Calculated properties

r2SCAN with HSE06 band edges gives an oxygen-site vacancy (V_O) in fluoborite (BF₃Mg₃O₃) (remark: further charges may be stable) a number of unpaired electrons (q = +2) of 0.00, a number of unpaired electrons (q = +1) of 1, a number of unpaired electrons (q = 0) of 0.00, a number of unpaired electrons (q = -1) of 1 and a number of unpaired electrons (q = -2) of 0.00.
r2SCAN+rVV10 with HSE06 band edges predicts that ruthenium substituting for cadmium (Ru_Cd) in cadmium(II) telluride has a number of unpaired electrons (q = +2) of 0.00, a number of unpaired electrons (q = +1) of 1, a number of unpaired electrons (q = 0) of 2 and a number of unpaired electrons (q = -1) of 3.
r2SCAN+rVV10 with HSE06 band edges gives oxygen substituting for selenium (O_Se) in Bi₄P₆Se₁₈ (P-1, no. 2) (2i Wyckoff site with reduced coordinates (0.17, 0.78, 0.3)) a number of unpaired electrons (q = +1) of 1 and a number of unpaired electrons (q = 0) of 0.00.
r2SCAN with HSE06 band edges gives hydrogen substituting for oxygen (H_O) in hafnium zirconate (P2₁, no. 4) (Wyckoff position 2a (0.43, 0.14, 0.37)) (remark: further charges may be stable) a number of unpaired electrons (q = +1) of 0.00, a number of unpaired electrons (q = 0) of 1 and a number of unpaired electrons (q = -1) of 0.00.